According to DFT-r2SCAN, Fe4NbSc in F-43m has an energy above hull (E_hull) of 7 meV atom⁻¹, an E_coh per atom of 4.96 eV per atom, a DOS at the Fermi level of 0.70 per eV per atom, a bare Sommerfeld coefficient of 9.96 mJ/(mol K²) and a crystallographic density D_x of 7.10 g/cm³. At the DFT-r2SCAN level, In6ReO12 in R-3 shows a vib. entropy (50 K) of 36 J/(mol K), a vib. entropy (100 K) of 118 J/(mol K), a vib. entropy (200 K) of 279 J/(mol K), a vib. entropy (298 K) of 416 J/(mol K), a vib. entropy (600 K) of 705 J/(mol K) and a vib. entropy (1000 K) of 939 J/(mol K). According to DFT-r2SCAN, In3Ga4Sn4 in Amm2 has an energy above hull (E_hull) of 144 meV atom⁻¹, an E_coh per atom of 2.73 eV per atom, a DOS at the Fermi level of 0.44 per eV per atom, a bare Sommerfeld coefficient of 11.3 mJ/(mol K²), a crystallographic density D_x of 6.88 g/cm³ and an energy of formation including the spin-orbit interaction of 0.146 eV per atom. According to DFT-r2SCAN, Mg6ZrS8 in Fm-3m has a vib. entropy (50 K) of 20 J/(mol K), a vib. entropy (100 K) of 96 J/(mol K), a vib. entropy (200 K) of 267 J/(mol K), a vib. entropy (298 K) of 394 J/(mol K), a vib. entropy (600 K) of 642 J/(mol K) and a vib. entropy (1000 K) of 831 J/(mol K). According to r2SCAN+rVV10, Y8As3PSe3 in R-3m has an energy above hull (E_hull) of 39 meV atom⁻¹, an E_coh per atom of 5.54 eV per atom, a DOS at the Fermi level of 0.45 per eV per atom, a bare Sommerfeld coefficient of 16.1 mJ/(mol K²) and a crystallographic density D_x of 5.31 g/cm³. According to DFT-r2SCAN, Co11TiY in Imm2 has an energy above hull (E_hull) of 12 meV atom⁻¹, an E_coh per atom of 4.78 eV per atom, a DOS at the Fermi level of 0.74 per eV per atom, a bare Sommerfeld coefficient of 22.6 mJ/(mol K²) and a crystallographic density D_x of 8.07 g/cm³. According to DFT-r2SCAN, Ru2MgY6 in Immm has an energy above hull (E_hull) of 30 meV atom⁻¹, an E_coh per atom of 4.58 eV per atom, a DOS at the Fermi level of 0.87 per eV per atom, a bare Sommerfeld coefficient of 18.45 mJ/(mol K²) and a crystallographic density D_x of 5.28 g/cm³. At the r2SCAN+U level, VMnBiO5 in P-1 shows an isochoric molar heat capacity at 50 K of 32.0 J/(mol K), an isochoric molar heat capacity at 100 K of 74.4 J/(mol K), an isochoric molar heat capacity at 200 K of 128.0 J/(mol K), an isochoric molar heat capacity at 298 K of 154.4 J/(mol K), an isochoric molar heat capacity at 600 K of 184.8 J/(mol K) and an isochoric molar heat capacity at 1000 K of 193.6 J/(mol K). According to PBEsol+DMFT, ZnPtCoTi in F-43m (remark: not the ground state) has an electronic specific heat coefficient of 22.856 mJ/(mol K²). At the DFT-r2SCAN level, Al4PdIr2La in R-3m shows an energy above hull (E_hull) of 75 meV atom⁻¹, an E_coh per atom of 5.45 eV per atom, a DOS at the Fermi level of 0.38 per eV per atom, a bare Sommerfeld coefficient of 7.20 mJ/(mol K²), a crystallographic density D_x of 8.67 g/cm³ and an energy of formation including the spin-orbit interaction of -0.856 eV per atom. According to r2SCAN+rVV10, Ga0.13Ge0.25Sb0.32S0.3 glass (remark: a learned potential made the glass) has a S_vib(300 K) of 4.44 k_B per atom and a ZPE of 31.0 meV atom⁻¹. At the DFT-r2SCAN level, CuPt2Ni in P4/mmm shows an energy above hull (E_hull) of 24 meV atom⁻¹, an E_coh per atom of 5.11 eV per atom, a DOS at the Fermi level of 0.68 per eV per atom, a bare Sommerfeld coefficient of 6.40 mJ/(mol K²), a crystallographic density D_x of 16 g/cm³ and an energy of formation including the spin-orbit interaction of -0.122 eV per atom. At the r2SCAN+rVV10 level, amorphous Nb53Ta47 oxide (remark: a learned potential made the glass; the cells have voids) shows a S_vib(300 K) of 2.42 k_B per atom and a ZPE of 71.7 meV atom⁻¹. At the r2SCAN+rVV10 level, amorphous Hf95La5 oxide (remark: a learned potential made the glass) shows a S_vib(300 K) of 2.50 k_B per atom and a ZPE of 66.6 meV atom⁻¹. According to DFT-r2SCAN, Pd2YGe2 in P4/nmm has an energy above hull (E_hull) of 36 meV atom⁻¹, an E_coh per atom of 4.82 eV per atom, a DOS at the Fermi level of 0.48 per eV per atom, a bare Sommerfeld coefficient of 5.65 mJ/(mol K²) and a crystallographic density D_x of 8.11 g/cm³. At the DFT-r2SCAN level, TaNi2Zn in P4/mmm shows an energy above hull (E_hull) of 53 meV atom⁻¹, an E_coh per atom of 4.91 eV per atom, a DOS at the Fermi level of 0.55 per eV per atom, a bare Sommerfeld coefficient of 5.20 mJ/(mol K²), a crystallographic density D_x of 11.79 g/cm³ and an energy of formation including the spin-orbit interaction of -0.227 eV per atom. At the r2SCAN, quasi-harmonic to first order, at constant pressure, with the electrons' part, if any level, strontianite (strontium carbonate) (SrCO3) in Pnma shows a C_p(300 K) from r2SCAN of 84.0 J/(mol K). In experiments on it, the heat capacity is 81.4 J/(mol K) (298 K). At the r2SCAN, harmonic, at constant volume level, ZnZr3O in Cmcm shows a lattice specific heat at 298 K in the harmonic approximation (r2SCAN) of 113.0 J/(mol K). At the PBEsol, harmonic level, zinc blende Ge0.5Si0.5 in F-43m shows a top-to-bottom frequency ratio of the lowest-lying gap in the PBEsol phonon spectrum (1 when there is no gap) of 1.41, a phonon zero-point energy (ZPE) with the PBEsol functional of 47.6 meV atom⁻¹ and a PBEsol vibrational entropy S_vib at 298 K of 25.6 J/(mol K). At the r2SCAN+U level, Au2NiGeO4 in P2/m shows a vib. entropy (50 K) of 17.6 J/(mol K), a vib. entropy (100 K) of 53.6 J/(mol K), a vib. entropy (200 K) of 120.8 J/(mol K), a vib. entropy (298 K) of 177.6 J/(mol K), a vib. entropy (600 K) of 299.2 J/(mol K) and a vib. entropy (1000 K) of 396.8 J/(mol K). According to r2SCAN+U, V2Sc2O7 in P-1 has an isochoric molar heat capacity at 50 K of 22 J/(mol K), an isochoric molar heat capacity at 100 K of 74 J/(mol K), an isochoric molar heat capacity at 200 K of 160 J/(mol K), an isochoric molar heat capacity at 298 K of 206 J/(mol K), an isochoric molar heat capacity at 600 K of 253 J/(mol K) and an isochoric molar heat capacity at 1000 K of 266 J/(mol K). At the PBEsol+DMFT level, the (10-10) surface of Nb2YB6 in P6/mmm (9.4-Å-thick slab) shows an electronic specific heat coefficient of 9.396 mJ/(mol K²). At the PBEsol+DMFT level, Ga4Ti2Ca in I4/mmm shows an electronic specific heat coefficient of 20.300 mJ/(mol K²). At the DFT-r2SCAN level, ScRhGa2 in Cmcm shows an energy above hull (E_hull) of 24 meV atom⁻¹, an E_coh per atom of 4.60 eV per atom, a DOS at the Fermi level of 0.58 per eV per atom, a bare Sommerfeld coefficient of 5.44 mJ/(mol K²) and a crystallographic density D_x of 7.23 g/cm³. At the DFT-r2SCAN level, SrIrP in P213 shows an energy above hull (E_hull) of 0.0 meV atom⁻¹, an E_coh per atom of 5.23 eV per atom, a DOS at the Fermi level of 0.21 per eV per atom, a bare Sommerfeld coefficient of 1.47 mJ/(mol K²), a crystallographic density D_x of 8.10 g/cm³ and an energy of formation including the spin-orbit interaction of -1.108 eV per atom. According to DFT-r2SCAN, In11Ni6La5 in Cmmm has a vib. entropy (50 K) of 130 J/(mol K), a vib. entropy (100 K) of 370 J/(mol K), a vib. entropy (200 K) of 704 J/(mol K), a vib. entropy (298 K) of 913 J/(mol K), a vib. entropy (600 K) of 1291 J/(mol K) and a vib. entropy (1000 K) of 1571 J/(mol K). At the DFT-r2SCAN level, Cu2TlRb3F9 in P-3m1 shows an energy above hull (E_hull) of 55 meV atom⁻¹, an E_coh per atom of 3.68 eV per atom, a DOS at the Fermi level of 0.13 per eV per atom, a bare Sommerfeld coefficient of 4.7 mJ/(mol K²), a crystallographic density D_x of 5.46 g/cm³ and an energy of formation including the spin-orbit interaction of -2.333 eV per atom. At the r2SCAN, harmonic level, Mo2W5Ta5 in P4/mmm shows a r2SCAN ratio of the top to the bottom of the first phonon gap (1 if gapless) of 1, a zero-point energy (r2SCAN) of 30.5 meV atom⁻¹ and a S_vib(298 K, r2SCAN) of 391 J/(mol K). At the DFT-r2SCAN level, PtNi2Zr in I-4m2 shows an energy above hull (E_hull) of 77 meV atom⁻¹, an E_coh per atom of 5.80 eV per atom, a DOS at the Fermi level of 0.49 per eV per atom, a bare Sommerfeld coefficient of 4.64 mJ/(mol K²), a crystallographic density D_x of 11.82 g/cm³ and an energy of formation including the spin-orbit interaction of -0.627 eV per atom. At the DFT-r2SCAN level, bcc tantalum (Ta) shows a Cp at room temperature of 25.4 J/(mol K), a specific heat capacity at room temperature of 0.140 J g⁻¹ K⁻¹ and an electronic part of the specific heat of 0.9 J/(mol K). Experiment gives it a heat capacity of 25.7 J/(mol K) (bcc, 298 K). According to DFT-r2SCAN, ordered Sn0.25Ge0.75O2 in Immm has an average atomic volume at room temperature of 10.11 Å3/atom, a theoretical density at a temperature of 300 K of 6.36 g/cm³, a bulk modulus without zero-point or thermal effects of 228 GPa, a K(T = 0 K) of 219 GPa, a K(T = 300 K) of 216 GPa and a Cp at room temperature of 52.8 J/(mol K). At the DFT-r2SCAN level, Zr6FeSn2 in P-62m shows an energy above hull (E_hull) of 25 meV atom⁻¹, an E_coh per atom of 5.42 eV per atom, a DOS at the Fermi level of 0.96 per eV per atom, a bare Sommerfeld coefficient of 20.25 mJ/(mol K²), a crystallographic density D_x of 7.19 g/cm³ and an energy of formation including the spin-orbit interaction of -0.385 eV per atom.